At the r2SCAN level, CaAlGe (space group P6₃/mmc) shows a minimum Al–Ge interatomic distance of 2.52 Å, a minimum Ca–Al interatomic distance of 3.02 Å and a minimum Ca–Ge interatomic distance of 3.14 Å. According to PBEsol+DMFT, MgTiCl₆ (space group R3̄) has a maximum dynamically screened moment of a d shell in the paramagnetic state of 0.000 μ_B and a largest instantaneous d-shell magnetic moment of 1.282 μ_B. According to PBEsol, a Mg₂Ga(101̄0) slab (space group P6̄2m) (film thickness 14.0 Å) has a surface formation energy of 0.74 J m-2. At the PBEsol level, LiBeZrAu (space group F4̄3m) shows a Poisson's ratio νH in the Hill approximation of 0.324, a vL (polycrystal) of 4.667 km/s, an isotropic aggregate VS of 2.382 km/s and a θD^el of 322.4 K. According to r²SCAN+rVV10, a LiMg₂Te₂I(1 5 0) slab (space group Cmc2₁) has a surface formation energy of 0.38 J m-2. According to HSE06, Na4Be4As3P (space group Imm2) has a volume of 18.3 Å³/atom. According to r²SCAN+rVV10, Ba₆N₃ClF₂ (space group P3̄m1) has a number of electrons in occupied 2p states per F atom of 5.7 and a normalized first moment of the occupied F 2p projected density of states about the VBM of -5.74 eV. At the r2SCAN level, Rb2SrF4 (space group Pbca) shows a volume of 22.1 Å³/atom. According to PBEsol, HfZrCo4 (space group F-43m) has a lowest optical-branch frequency at the BZ center (negative for an imaginary mode) of 109.7 cm⁻¹. According to r2SCAN, BaSrCu₂S₂F₂ (space group P4mm) has a hull distance of 8 meV/atom, a cohesive energy of 4.70 eV per atom and a mass density of 5.28 g/cm³. At the r²SCAN+rVV10 level, C₁₀H₆Cl₆HgN₂ (space group P4̄b2) shows a hull distance of 241 meV/atom, a cohesive energy of 4.53 eV per atom, a mass density of 2.55 g/cm³ and a formation energy per atom including spin-orbit coupling of -0.154 eV per atom. At the r2SCAN level, HfCuAl (space group P6̄2m) shows a K0 of 142 GPa. According to Boltzmann equation in r²SCAN+rVV10, KAl₃SnP₄ (space group P3m1) has a ratio of coherence conductivity κc to total lattice thermal conductivity κL at 300 K (BTE with the r2SCAN functional) of 0.72 %, a r2SCAN+rVV10 anisotropy ratio (max/min) of the lattice thermal conductivity at 300 K of 10.2, a minimum over directions of the lattice thermal conductivity (LTC) at 300 K using r²SCAN with a dispersion correction of 1.53 W/mK, a mode-averaged phonon linewidth normalized by frequency at 300 K in r2SCAN with van der Waals corrections of 0.6 % and a direction-averaged lattice contribution to the thermal conductivity at 300 K from Boltzmann transport theory at the r2SCAN level of 10.98 W/mK. According to r2SCAN, MnN (space group C2/m) has a volume of 10.5 Å³/atom. At the r²SCAN+rVV10 shifted to the HSE06 gap level, K₃Ba₂UTe₆ (space group C2/m) shows a refractive index for 589 nm light polarised parallel to the b-axis of 2.45, an index of refraction at 589 nm for light polarized 33° from the c-axis of 2.41 and a 589 nm refractive index along an indicatrix axis inclined at 13° to a of 2.64. According to r2SCAN, Sr₂Ir₄AlGe₃ (space group P4̄m2) has an average Bader volume per Sr atom of 16.8 Å³, an average Bader volume per Ir atom of 25.0 Å³, an average Bader volume per Al atom of 6.9 Å³ and an average Bader volume per Ge atom of 15.6 Å³. According to r2SCAN, K₂Pu₃O₆ (space group C2/m) has a calculated band gap of the insulating spin channel of 4.75 eV. At the r2SCAN level, Hf₃SiO₈ (space group P4̄3m) shows a position of the strongest Raman peak of 580 cm⁻¹, a percentage contribution of the strongest mode to the total integrated Raman intensity of 37, a Raman efficiency (strongest line) of 100 ×10⁻⁹ per cm per sr, a total Raman scattering efficiency S of 280 ×10⁻⁹ per cm per sr and an orientationally averaged clamped-ion permittivity of 4.41. At the r2SCAN level, Rh4Pt3Cu (space group C2/m) shows a CIELAB lightness L* of 90, an a* value of 0.00, a CIELAB yellow-blue coordinate b* of 3 and a chroma (C*ab) of 3. At the LDA level, BaMnO₃ (space group P6₃mc) shows a static k value of 34.0. According to r²SCAN+U, Ni3Ti3Te2O16 (space group Cm) has a formation enthalpy of -1.84 eV per atom. At the r²SCAN+rVV10 level, Cs3Na2PuCl9 (space group P-3m1) shows a plutonium site moment of 3.85 μ_B. According to r2SCAN, K₂SrCeF₈ (space group I4̄m2) has a minimum Ce–F interatomic distance of 2.29 Å, a minimum Sr–F interatomic distance of 2.52 Å and a minimum K–F interatomic distance of 2.63 Å. At the rev-vdW-DF2 level, a sheet of Sb2S2Te (space group R-3m) (2 layers) shows a cleavage energy of 0.34 J m-2. According to SOGGA11, Cu substituting for Au in HfAuIn (space group Cmcm) (1 in 10) has a D(E) averaged from about 0.4 eV below to about 0.4 eV above EF of 0.364 states/eV per atom. At the PBEsol level, MgCdHgCuO₄ (space group Cm) shows a D(E) averaged from about 0.2 eV below to about 0.2 eV above EF of 0.193 states/eV per atom, an electron spin polarization in an energy window around EF of 53.84 % and a maximum local spin moment of 0.545 μ_B. At the r2SCAN level, Sn3W(PO4)6 (space group R3) (at 300 K) shows a median phonon group velocity (heat-carrying modes) of 2.4 km/s. According to r²SCAN+rVV10, Ba₂CuAgSb₂ (space group P6̄m2) has a magnitude of the Cu quadrupole coupling constant of 40.0 MHz, a highest nuclear quadrupole resonance frequency of copper of 20.0 MHz, a Vzz(Ag) of 20.2 ×10²¹ V/m² and an asymmetry parameter of the electric field gradient at Ag of 0.00. At the r2SCAN level, SrCaZn₂ (space group Pmc2₁) shows a strontium 4d density of states at the Fermi energy per eV per strontium atom of 0.91, a calcium 3d density of states at the Fermi energy per eV per calcium atom of 0.61 and a zinc 3d density of states at the Fermi energy per eV per zinc atom of 0.006. At the r2SCAN level, La2Pt6As (space group C2/m) shows a number of electrons in occupied 5d states per La atom of 2.1, a La 5d-band center vs. EF (occupied states) of -3.54 eV, a number of electrons in occupied 4f states per La atom of 0.2, a La 4f-band center vs. EF (occupied states) of -2.68 eV, a number of electrons in occupied 5d states per Pt atom of 8.9 and a Pt 5d-band center vs. EF (occupied states) of -3.44 eV. According to HSE06 with spin–orbit coupling, holes in KTiPSe5 (space group C2/m) has a maximum S²σ/τ at 300 K of 9.7 ×10¹⁰ W/(m K² s), a maximum S²σ/τ at 600 K of 17 ×10¹⁰ W/(m K² s) and a maximum S²σ/τ at 900 K of 21 ×10¹⁰ W/(m K² s). At the r²SCAN with spin–orbit coupling level, holes in the valence band of Ba₃V₂O₈ (space group R3̄m) shows a thermoelectric power (TEP) at 900 K with doping of 1e+18 per cubic centimetre of 853 μV K⁻¹, a thermoelectric power (TEP) at 900 K with doping of 1e+19 per cubic centimetre of 654 μV K⁻¹, a thermoelectric power (TEP) at 900 K with doping of 1e+20 per cubic centimetre of 456 μV K⁻¹ and a thermoelectric power (TEP) at 900 K with doping of 1e+21 per cubic centimetre of 260 μV K⁻¹.